DFT results

## rhombohedral F$_{6}$FeRh (R$\bar{3}$)
r2SCAN results
energy relative to the most stable decomposition products: 19 meV per atom

## monoclinic BiO$_{4}$Ta (C2/c)
r2SCAN+rVV10 results
energy relative to the most stable decomposition products: 33 meV per atom

## Cs2NiO3 (P-1)
r2SCAN+U results
energy relative to the most stable decomposition products: 52 meV per atom

## hexagonal BNb$_{3}$Re$_{3}$Si$_{2}$ (P$\bar{6}$2m)
r2SCAN results
energy relative to the most stable decomposition products: -42 meV per atom